{"compound": "Ca3Cu2Al7", "space_group": "No. 166", "system": "Al–Cu exchange defect, charge: 0", "method": "r2SCAN", "antisite pair formation energy (nearby sites) [eV]": 0.54}
{"compound": "YNi3Al9", "space_group": "R32", "system": "Al and Ni on each other's sites, charge: 0", "method": "r2SCAN", "antisite pair formation energy (nearby sites) [eV]": 1.99}
{"compound": "Ba4In6O13", "space_group": "No. 45", "system": "Ba–In exchange defect, charge: 0", "method": "r2SCAN", "antisite pair formation energy (nearby sites) [eV]": 1.55}
{"compound": "MoSi2-type Ti2Pd", "space_group": "No. 139", "system": "Pd–Ti exchange defect, charge: 0", "method": "r2SCAN", "antisite pair formation energy (nearby sites) [eV]": 1.52}
{"compound": "LaNi2B2C", "space_group": "No. 139", "system": "B–Ni exchange defect, charge: 0", "method": "r2SCAN", "antisite pair formation energy (nearby sites) [eV]": 2.31}
{"compound": "Y3Ir2Ge3", "space_group": "No. 63", "system": "Ge–Ir exchange defect, charge: 0", "method": "r2SCAN", "antisite pair formation energy (nearby sites) [eV]": 1.46}
{"compound": "YMn3Al4O12", "space_group": "Im-3", "system": "Al and Mn on each other's sites, charge: 0", "method": "r2SCAN+U", "antisite pair formation energy (nearby sites) [eV]": 1.72}
{"compound": "Pt7Cu", "space_group": "No. 225", "system": "Cu–Pt exchange defect, charge: 0", "method": "r2SCAN", "antisite pair formation energy (nearby sites) [eV]": 0.64}
{"compound": "ordered In1.5Ga0.5O3", "space_group": "No. 206", "system": "Ga–In exchange defect, charge: 0", "method": "r2SCAN", "antisite pair formation energy (nearby sites) [eV]": -0.02}
{"compound": "FeGe2", "space_group": "No. 140", "system": "Fe–Ge exchange defect, charge: 0", "method": "r2SCAN", "antisite pair formation energy (nearby sites) [eV]": 2.84}
{"compound": "ThMoB4", "space_group": "No. 65", "system": "B–Mo exchange defect, charge: 0", "method": "r2SCAN", "remark": "ends as another defect, in which an exchanged atom lies far from the site that it was given", "antisite pair formation energy (nearby sites) [eV]": 4.13}
{"compound": "Nb2Rh4Zn3", "space_group": "No. 12", "system": "Rh–Zn exchange defect, charge: 0", "method": "r2SCAN", "antisite pair formation energy (nearby sites) [eV]": 0.40}
{"compound": "FeGa5", "space_group": "No. 140", "system": "Fe–Ga exchange defect, charge: 0", "method": "r2SCAN", "antisite pair formation energy (nearby sites) [eV]": 0.58}
{"compound": "Co21Sn2B6", "space_group": "No. 225", "system": "Co–Sn exchange defect, charge: 0", "method": "r2SCAN", "antisite pair formation energy (nearby sites) [eV]": 0.50}
{"compound": "TiNiP", "space_group": "No. 62", "system": "Ni–Ti exchange defect, charge: 0", "method": "r2SCAN", "antisite pair formation energy (nearby sites) [eV]": 2.29}
{"compound": "Ba4In2Te2S5", "space_group": "No. 127", "system": "Ba–In exchange defect, charge: 0", "method": "r2SCAN+rVV10", "antisite pair formation energy (nearby sites) [eV]": 3.66}